Simulation summary

GdSeF (P4/nmm) by r2SCAN meta-GGA → formation energy -3.2 eV/atom
LaMg2MnN4 (Pmn21) by r2SCAN meta-GGA → electron density of states mass 1.9 m_e, effective density of conduction states at 300 K 6.5e+19 per cm³, distance to the next conduction band of its spin 0.26 eV, distance to the conduction bottom of the other spin 0.59 eV, hole mass 2.8 m_e, hole density of states mass 5.6 m_e
SnSSe (I4₁md, No. 109), +1% uniaxial strain along [110] by DFT (PBEsol) → volume 25 Å³/atom
C₁₂H₁₀Cl₂N₄Zn (C2/c, No. 15) by r2SCAN+rVV10 → energy above hull 210 meV/atom, cohesive energy 4.96 eV/atom, density 1.76 g/cm³
Sc6WO12 (R-3), O vacancy, site 18f at 0.02 0.22 0.39 by r2SCAN with HSE06 band edges (remark: further charges may be stable) → zero phonon line (hole capture at charge +1) 3.74 eV, mean phonon energy (hole capture at charge +1) 79 meV, emission peak if radiative (hole capture at charge +1) 2.85 eV
brownmillerite Ca₂Al₂O₅(010) covered by hexagonal V₂AlC(0001) by r2SCAN+rVV10 (remark: this method failed a lab check: work of separation) → work of separation 2.35 J/m²
MoRh2Cu (I4/mmm) by r2SCAN meta-GGA → states at the Fermi level 0.51 per eV per atom
SrRuSi₃ (I4mm, No. 107), (100) surface, 4.2 Å film by PET-OMAD-S (machine-learned potential) → surface energy 1.1 J/m2
Fr5BrF4 (C2/m) by r2SCAN+rVV10 → hole mass (along b) 1.2 m_e
beta-Mg2P2O7 (C2/m), S on O's site, site 8j at 0.23 0.15 0.22 by DD-RSH-CAM → transition level above valence band (+2/0) 3.35 eV, transition level below conduction band (+2/0) 6.77 eV
tetragonal BaMoO₄(001) covered by cubic RuAl(100), fit 3 by r2SCAN+rVV10 → shortest distance across 1.92 Å, interface dipole 0.674 eV
Ba₂RuIr₃O₁₂ (Cm, No. 8), 193Ir Mössbauer spectroscopy by r2SCAN meta-GGA → mean isomer shift against Ir metal 0.00 mm/s
VCuSb (I4/mmm, No. 139) by r2SCAN meta-GGA → colour CIELAB (L*) 74, colour CIELAB (a*) 2, colour CIELAB (b*) -3, colour CIELAB (C*) 3
CsLi₂TlCl₆ (Cm, No. 8) by r2SCAN+rVV10 → nearest neighbours (Li–Cl) 2.34 Å, nearest neighbours (Tl–Cl) 2.52 Å, nearest neighbours (Cs–Cl) 3.57 Å
Mg2STe (P3m1) by DFT (PBEsol) → lowest optical phonon at the zone centre (negative if imaginary) 27.78 cm⁻¹
Ag₅PS₄Cl₂ (Amm2, No. 38) by HSE06 hybrid DFT → electronic permittivity 5.21, refractive index 2.28, birefringence 0.103, reflectance below the gap 0.153, electronic polarisability 36.0 Å³ per formula unit
MgCrVS₄ (Imma, No. 74) by r2SCAN meta-GGA → shear modulus 25.4 GPa, Young's modulus 69.5 GPa, Poisson ratio 0.37, density 3.18 g/cm³, hydrostatic bulk modulus 85.5 GPa, universal anisotropy index 0.88
EuAg₂GeSe₄ (I222, No. 23) by r2SCAN+rVV10 → mean Bader charge (Ag) 0.29 e, mean Bader charge (Eu) 1.52 e, mean Bader charge (Ge) 1.02 e, mean Bader charge (Se) -0.78 e
CrTiO4 (P2/c) by r2SCAN+U → energy above hull 67 meV/atom, density 4.61 g/cm³
hexagonal Ti₃Se₄(101̄0) contact to hexagonal AlN(112̄0) by r2SCAN+rVV10 with HSE06 band edges (remark: this method failed a lab check: a barrier's change between two metals on one substrate) → electron barrier 2.53 eV, hole barrier 3.11 eV
AgGe₂SbTe₄ (Fmm2, No. 42) by r2SCAN+rVV10 → field gradient Vzz (Ag) -2.28 ×10²¹ V/m², field gradient's asymmetry (Ag) 0.41, field gradient Vzz (Ge) 2.56 ×10²¹ V/m², field gradient's asymmetry (Ge) 0.73, quadrupole coupling size (Ge) 12.1 MHz, highest NQR line (Ge) 1.93 MHz
ThPaNi2As2 (P-3m1) by r2SCAN meta-GGA → formation energy -1.0 eV/atom
NiP (Pbca, No. 61) by HSE06+SOC → undoped Seebeck coefficient (c, 300 K) 5 μV/K, undoped Seebeck coefficient (c, 600 K) 12 μV/K, undoped Seebeck coefficient (c, 900 K) 17 μV/K
BeHg3S4 (P-43m), at 0.5 GPa by DSH → onset of strong absorption (10 per μm) 2.749 eV, reflectance at 589 nm 24.25 %, refractive index at 589 nm 2.913, extinction coefficient at 589 nm 0.263, refractive index at 193 nm 2.722, extinction coefficient at 193 nm 1.143